Calculated properties

At the HSE12 level, orthorhombic SrMgSi (space group Pnma) shows a calculated direct band gap of 0.553 eV.
According to r²SCAN, tetragonal Sr₂NiPd₄As₃ (space group P-4m2) has an unsigned quadrupole coupling constant (QCC) of Ni of 15.2 MHz and a maximum nickel nuclear quadrupole resonance (NQR) frequency of 7.61 MHz.
At the r²SCAN level, monoclinic Mg₂RuGe₂ (space group C2/m) shows a plasma frequency of 3.42 eV, an rms band velocity at the Fermi level of 4.45 ×10⁵ m/s, an interconnect figure of merit ρλ of 19.8 ×10⁻¹⁶ Ω m², a ħω_p,min of 2.90 eV, a maximum Drude plasma frequency of 3.89 eV and a figure of merit ρλ along the optimal transport axis of 15.3 ×10⁻¹⁶ Ω m².
According to r²SCAN, Zr2TiPd4As4 (space group Pm) has a number of electrons in occupied 4s states per As atom of 1.6, a centre of gravity of the occupied As 4s states with respect to the Fermi energy of -12.03 eV, a number of electrons in occupied 4p states per As atom of 3.7 and a centre of gravity of the occupied As 4p states with respect to the Fermi energy of -4.08 eV.
According to r²SCAN, La3Mg2Pd2Si4 (space group Immm) (remark: metallic, and in good metals electrons carry most of the heat) has a Pugh's ductility index (B/G) of 1.92, a longitudinal sound velocity v_L of 5.15 km/s, a v_t of 2.86 km/s, an average elastic wave velocity v_m of 3.18 km/s, a T_Debye of 338 K and a minimum lattice thermal conductivity κ_min of 0.77 W/m·K.
At the HSE06 with spin–orbit coupling level, p-type carriers in monoclinic Ag₂Zn₂TeO₆ (space group C2/m) shows a maximum PF/τ at 300 K of 9.4 ×10¹⁰ W/(m K² s), a maximum PF/τ at 600 K of 21 ×10¹⁰ W/(m K² s) and a maximum PF/τ at 900 K of 30 ×10¹⁰ W/(m K² s).
At the r²SCAN level, tetragonal Fe₂Ni₅Al (space group I4/mmm) shows a DOS at E_F of 0.60 per eV per atom.
At the r²SCAN level, orthorhombic Mo₂IrB₂ (space group Pnnm) shows an interband contribution to ε_2 at 0.5 eV of 139, an interband contribution to ε_2 at 0.75 eV of 78, an interband contribution to ε_2 at 1 eV of 60, an interband contribution to ε_2 at 1.25 eV of 50, an interband contribution to ε_2 at 1.5 eV of 43 and an interband contribution to ε_2 at 2 eV of 30.
At the r2SCAN+rVV10 level, monoclinic Pu₄C₂Br₅ (space group C2/m) shows a calculated band gap of the insulating spin channel of 0.72 eV.
According to CAM-B3LYP, tetragonal In₄GeSb₂Se (space group I-42m) has a calculated bandgap energy of 2.3 eV.
According to HSE, nitrogen interstitial migration in ordered ferroelectric HZO (q = +3) has a migration barrier E_m in the [1 -1 0] direction of 1.25 eV.
At the r²SCAN level, EuGa2O4 (space group Ama2) shows a total magnetic moment per atom of 1.0 μB per atom.